| crystal | symmetry | functional | remark | result |
|---|---|---|---|---|
| Al2STe2 | #44 | optB88-vdW | - | cell volume V 298.2 Å³; number of atoms in the cell 10 |
| Ge2SbScTe5 | #156 | rev-vdW-DF2 | - | cell volume V (9 atoms) 262.1 Å³; volume per atom 29.12 Å³ |
| YFe2Al intermetallic | #51 | r2SCAN | - | cell volume V (Z = 2) 138.8 Å³ |
| scheelite-type NaBiMo2O8 | #82 | r2SCAN | - | cell volume V 316.6 Å³; number of atoms in the cell 24 |
| nickelous oxide (NiO) | #136 | rigid-ion Morse (force field) | - | cell volume V 99.00 Å³; number of atoms in the cell 8 |
| hexagonal Li3Sb | P63/mmc | PBEsol | - | cell volume V (Z = 2) 155.3 Å³ |
| SrLa2Ir6Si6 (strontium lanthanum iridium silicide) | #69 | PBEsol | doubtful: it relaxed to a cell whose proportions differ from the given one's by over 8% | cell volume V (Z = 4) 1037 Å³ |
| Sc3Mn3SiP2 | #189 | r2SCAN | - | cell volume V (9 atoms) 139.0 Å³ |
| dipotassium monosulfide (K2S) | #62 | PBEsol | - | cell volume V 357.8 Å³; number of formula units Z 4 |
| BiSb3STe5 | #160 | rVV10 | - | cell volume V (hexagonal axes) 985.9 Å³; number of formula units Z 3; volume per atom 32.86 Å³ |
| BaAgAlGe2 (barium silver aluminum germanide) | #119 | PBEsol | doubtful: it relaxed to a cell whose proportions differ from the given one's by over 8% | cell volume V (10 atoms) 220.8 Å³; volume per atom 22.08 Å³ |
| Zr3IrGa5 intermetallic | #189 | PBEsol | - | cell volume V (Z = 1) 152.9 Å³ |
| CMo2 | #164 | PBEsol | - | cell volume V (3 atoms) 36.77 Å³ |
| chalcopyrite CuBTe2 | - | HSE06 | - | cell volume V 346.6 Å³; number of atoms in the cell 16 |
| AuGeBi | P3m1 | HSE06 | - | cell volume V (Z = 1) 73.14 Å³ |
| Mo3VS8 | Cmcm | r2SCAN+rVV10 | - | cell volume V (48 atoms) 851.4 Å³ |